First-principles data

YScF₆ [Pmn2₁, No. 31] by r²SCAN+rVV10 => magnetization M 0.00 μ_B/atom
BaSrAuN [Cmcm, No. 63] by r²SCAN+rVV10 => E(VB) − E(VB−1) 0.14 eV
Sc₂SeSF₂ [P4mm, No. 99], (1+1) SL by DFT-r2SCAN => formation energy per atom -2.93 eV atom⁻¹
Mg₂PdCuGe₂ [Ibam, No. 72] by DFT-r2SCAN => imaginary dielectric function ε_2 (interband only) at 0.5 eV 65, imaginary dielectric function ε_2 (interband only) at 0.75 eV 40, imaginary dielectric function ε_2 (interband only) at 1 eV 27, imaginary dielectric function ε_2 (interband only) at 1.25 eV 20, imaginary dielectric function ε_2 (interband only) at 1.5 eV 16, imaginary dielectric function ε_2 (interband only) at 2 eV 6.9